First-principles data

Calculations on Mn2FePt3 [Cmmm] with DFT (LDA) yield a unit cell volume of 157.0 Å³ and a number of formula units Z of 2. With DFT-r2SCAN, we obtain for tetragonal Hf$_{3}$NbO$_{8}$ [P$\bar{4}$m2] a unit cell volume (Z = 1) of 130.1 Å³. Calculations on Rb2TeCl4 [I4/mmm] with r²SCAN+rVV10 yield a unit cell volume (14 atoms) of 460.6 Å³. Calculations on NiAs2O6 [P-31m] with DFT-r2SCAN yield a unit cell volume (Z = 1) of 87.39 Å³. Calculations on WPtGe [Pnma] with DFT-HSE06 yield a unit cell volume of 181.1 Å³ and a number of formula units Z of 4. With DFT-PBEsol, we obtain for rock-salt NaCl [Fm-3m] a unit cell volume of 175.1 Å³, a number of formula units Z of 4 and a volume per atom of 21.89 Å³. Calculations on orthorhombic NaAgF$_{2}$ [Pmma] with DFT-PBEsol yield a unit cell volume of 109.6 Å³, a number of atoms in the cell of 8 and a volume per atom of 13.70 Å³. Calculations on tetragonal LaIr$_{2}$Ge [I4$_{1}$/amd] with DFT-r2SCAN yield a unit cell volume (Z = 8) of 633.6 Å³ and a volume per atom of 19.80 Å³. Calculations on tetragonal HfNbN [P4/nmm] with mBEEF yield a unit cell volume (6 atoms) of 82.26 Å³. Calculations on trigonal Mg$_{2}$ZnO$_{3}$ [P$\bar{3}$m1] with DFT-PBE yield a unit cell volume of 58.74 Å³ and a number of atoms in the cell of 6. Calculations on cubic Sr$_{5}$Pt$_{6}$Ga$_{6}$ [Im$\bar{3}$m] with DFT-r2SCAN yield a unit cell volume (Z = 2) of 751.1 Å³. With DFT-PBEsol, we obtain for monoclinic BaSr$_{3}$N$_{2}$FBr [P2/m] a unit cell volume of 355.2 Å³ and a number of formula units Z of 2. Calculations on cubic Sn$_{5}$C$_{3}$ [P$\bar{4}$3m] with DFT-PBEsol yield a unit cell volume (8 atoms) of 160.3 Å³. Calculations on orthorhombic SrAgZn$_{2}$Sn [Imm2] with DFT-r2SCAN yield a unit cell volume of 226.1 Å³, a number of formula units Z of 2 and a volume per atom of 22.61 Å³. With MACE-MPA-0+D3(BJ) (machine-learned potential), we obtain for ZrHfO4 [I-4m2] a unit cell volume of 173.1 Å³ and a number of atoms in the cell of 12. Calculations on orthorhombic HfZrTaWSi$_{2}$ [Pmn2$_{1}$] with MACE-MPA-0 (machine-learned potential) yield a unit cell volume of 206.0 Å³ and a number of atoms in the cell of 12. With PET-OMat-S (machine-learned potential), we obtain for tetragonal VMnGa [I4mm] a unit cell volume of 77.28 Å³ and a number of formula units Z of 2. Calculations on trigonal Ti$_{3}$Mo$_{3}$C$_{4}$Si$_{2}$ [P$\bar{3}$m1] with DFT-PBE yield a unit cell volume (12 atoms) of 143.4 Å³ and a volume per atom of 11.95 Å³. Calculations on α-PbO2-type SnO$_{2}$ with rigid-ion Morse (force field) yield a unit cell volume of 142.2 Å³ and a number of atoms in the cell of 12. Calculations on Ta2WAu [P4/nmm] with DFT-r2SCAN yield a unit cell volume of 137.3 Å³ and a number of formula units Z of 2. Calculations on monoclinic LiHgInBr$_{4}$ [C2/m] with r²SCAN+rVV10 yield a unit cell volume (Z = 4) of 925.4 Å³. With PBE+U, we obtain for monoclinic EuHfCu$_{7}$ [C2/m] a unit cell volume of 549.0 Å³ and a number of formula units Z of 4. With r²SCAN+U+rVV10, we obtain for rhombohedral Mg$_{2}$NiReO$_{6}$ [R3] a unit cell volume (hexagonal axes) of 307.8 Å³ and a number of atoms in the cell of 30. Calculations on tetragonal Pt$_{5}$NiZn$_{4}$ [P4/mmm] with MACE-MPA-0 (machine-learned potential) yield a unit cell volume of 143.0 Å³ and a number of formula units Z of 1.